Computed values

PbTa₂V₂O₁₁ [R3̄m, #166] was studied in DFT-r2SCAN, where its me* equals 1.40 m₀.
Within DFT-r2SCAN, PtTl2F6 [P-3m1] is found to have a me* of 2.19 m₀.
Within DFT-PBEsol, Ca₂ScNbO₆ [R3̄, #148] is found to have a me* of 0.90 m₀.
C₁₈H₁₆N₂O₄ [P1̄, #2] (P = 3 GPa) was studied in EV93 (remark: doubtful), where its me* equals 2.94 m₀.
SrLuCuSe₂S [Cmcm, #63] was studied in DFT-r2SCAN, where its me* equals 0.52 m₀.
Within DFT-r2SCAN, BiGaTeO₆ [P312, #149] is found to have a me* of 0.49 m₀.
Sb₄O₅F₂ [P2₁/c, #14] was studied in r2SCAN+rVV10, where its me* equals 2.30 m₀.
Within r2SCAN+rVV10, FrTaSiS₅ [P1̄, #2] is found to have a me* of 0.56 m₀.
Within DFT (LDA), Hf₃TeSe₈ [R3̄m, #166] is found to have a me* of 0.41 m₀.
Within r2SCAN+rVV10, TcHICl6 [P1] is found to have a me* of 22.00 m₀.
Mg₃Zn₃Se₅Te [P3m1, #156] was studied in mBJ, where its me* equals 0.23 m₀.
YTiO₃ [Cc, #9] was studied in r2SCAN+U, where its me* equals 2.80 m₀.
CrHBr₄ [C2/c, #15] was studied in r2SCAN+U+rVV10, where its me* equals 3.20 m₀.
Al₃AsSb₂ [I4̄m2, #119] was studied in WC, where its me* equals 0.13 m₀.
Within DFT-r2SCAN, LiYAs₂O₇ [C2, #5] is found to have a me* of 0.56 m₀.
A 2D sheet of HgNO₃I [Pnma, #62] (1-layer slab) was studied in DFT (LDA), where its me* equals 1.42 m₀.
Within TASK, MgBe2Zn2S5 [R3m] is found to have a me* of 0.42 m₀.
Am₂Zr₂O₇ pyrochlore was studied in DFT-r2SCAN, where its me* equals 9.80 m₀.
RbTiVBr₆ [C2/c, #15] was studied in r2SCAN+U+rVV10, where its me* equals 23.00 m₀.
Within HISS, strontium aluminum niobate [Fm3̄m, #225] (+0.75% equibiaxial strain in (111)) (remark: doubtful: the result may have an error that comes from the set-up or the analysis) is found to have a me* of 0.89 m₀.
magnesium metasilicate post-perovskite [Cmcm, #63] (-1.2% axial strain in the [100] direction) was studied in DFT-HSE06, where its me* equals 0.39 m₀.
Within TASK, Y₂ZnPtO₆ [C2/m, #12] (remark: doubtful) is found to have a me* of 1.89 m₀.
Within DFT-r2SCAN, alpha-cristobalite silica [P4₁2₁2, #92] (+1.5% [001]/[110] shear strain) is found to have a me* of 0.53 m₀. When SiO2 (amorphous) is measured, the electron mass is 0.5 m_e (film, tunnelling effective mass, thermally grown thin oxide, Fowler-Nordheim tunnelling).
InPS₂Se₂ [C2, #5] was studied in DFT-r2SCAN, where its me* equals 0.87 m₀.